Simulation summary

Tb3FeGaS7 (space group P63) by r2SCAN meta-GGA → rms displacement along one axis at 298 K (Tb) 0.093 Å, rms displacement along one axis at 298 K (Fe) 0.108 Å, rms displacement along one axis at 298 K (Ga) 0.089 Å, rms displacement along one axis at 298 K (S) 0.091 Å
tetragonal MgZrNi₂Sb₂ (space group I4̄2d) by r2SCAN meta-GGA → rms displacement along one axis at 298 K (Mg) 0.090 Å, rms displacement along one axis at 298 K (Zr) 0.063 Å, rms displacement along one axis at 298 K (Ni) 0.072 Å, rms displacement along one axis at 298 K (Sb) 0.066 Å
PdGeF6 (space group P-31c) by r2SCAN meta-GGA → rms displacement along one axis at 298 K (Pd) 0.084 Å, rms displacement along one axis at 298 K (Ge) 0.076 Å, rms displacement along one axis at 298 K (F) 0.107 Å
cubic Hg₃Se₂Cl₂ (space group I2₁3) by r²SCAN+rVV10 → rms displacement along one axis at 298 K (Hg) 0.177 Å, rms displacement along one axis at 298 K (Se) 0.161 Å, rms displacement along one axis at 298 K (Cl) 0.170 Å
orthorhombic ZrGeSe₃S (space group Cmc2₁) by r²SCAN+rVV10 → rms displacement along one axis at 298 K (Zr) 0.089 Å, rms displacement along one axis at 298 K (Ge) 0.100 Å, rms displacement along one axis at 298 K (Se) 0.103 Å, rms displacement along one axis at 298 K (S) 0.112 Å
hexagonal Ti₂Sn (space group P6₃/mmc) by r2SCAN meta-GGA → rms displacement along one axis at 298 K (Ti) 0.077 Å, rms displacement along one axis at 298 K (Sn) 0.073 Å
monoclinic CaMoSbO₆ (space group C2/c) by r²SCAN+U → rms displacement along one axis at 298 K (Ca) 0.095 Å, rms displacement along one axis at 298 K (Mo) 0.081 Å, rms displacement along one axis at 298 K (Sb) 0.077 Å, rms displacement along one axis at 298 K (O) 0.093 Å
orthorhombic SrCaZnP₂ (space group Cmc2₁) by r2SCAN meta-GGA → rms displacement along one axis at 298 K (Sr) 0.104 Å, rms displacement along one axis at 298 K (Ca) 0.093 Å, rms displacement along one axis at 298 K (Zn) 0.101 Å, rms displacement along one axis at 298 K (P) 0.089 Å
monoclinic Sr₅As₂P₆ (space group C2/m) by r²SCAN+rVV10 → rms displacement along one axis at 298 K (Sr) 0.101 Å, rms displacement along one axis at 298 K (As) 0.095 Å, rms displacement along one axis at 298 K (P) 0.088 Å
monoclinic Sr₃Al₂As₄ (space group C2/c) by r²SCAN+rVV10 → rms displacement along one axis at 298 K (Sr) 0.107 Å, rms displacement along one axis at 298 K (Al) 0.091 Å, rms displacement along one axis at 298 K (As) 0.092 Å
orthorhombic InSbS₄ (space group Imma) by r2SCAN meta-GGA → rms displacement along one axis at 298 K (In) 0.108 Å, rms displacement along one axis at 298 K (Sb) 0.095 Å, rms displacement along one axis at 298 K (S) 0.102 Å
B33 HfNi (space group Cmcm) by r2SCAN meta-GGA → rms displacement along one axis at 298 K (Hf) 0.076 Å, rms displacement along one axis at 298 K (Ni) 0.084 Å